First-principles data

Task: estimate the r²SCAN+rVV10 result for NaLiPr2Te4 [P2/m] (remark: 4f levels left out).
Answer: hull distance 13 meV/atom, density ρ 5.33 g/cm3 and ΔHf (incl. SOC) -1.530 eV/atom

Q: What does r²SCAN+rVV10 give for Fd-3m MgCu2(111) on R-3m Ba3V2O8(0001) (remark: this method failed a lab check: work of separation)?
A: The ideal work of separation (W_sep) is 1.13 J m⁻².

Q: What does r2SCAN give for TaNbW4Mo2 [P-4m2]?
A: The tantalum electric field gradient (Vzz) is -1.03 ×10²¹ V/m², the EFG asymmetry parameter η at the Ta site is 0.00, the magnitude of the Ta quadrupole coupling constant is 79.3 MHz, the highest nuclear quadrupole resonance frequency of tantalum is 17.0 MHz, the niobium electric field gradient (Vzz) is 0.29 ×10²¹ V/m² and the EFG asymmetry parameter η at the Nb site is 0.00.

Task: estimate the r²SCAN+rVV10 result for C5H7N3O2 [P-1].
Answer: C24 -2.3 GPa, C25 -0.7 GPa, C26 -1.1 GPa, C34 12.8 GPa, C35 10.3 GPa and C36 2.9 GPa